{"formula": "Al(100)–1L-SnSe2 interface", "xc": "r2SCAN+rVV10", "remark": "the sheet didn't stay whole", "unrelaxed work of separation [J/m²]": 5.14, "spacing [Å]": 1.66, "work function of the contact [eV]": 4.36, "change of vacuum level on adding the sheet [eV]": 0.720}
{"formula": "PdBi2–1L-MoSi2N4 interface", "xc": "r2SCAN+rVV10", "unrelaxed work of separation [J/m²]": 0.308, "spacing [Å]": 3.618, "work function of the contact [eV]": 3.850, "change of vacuum level on adding the sheet [eV]": -0.205}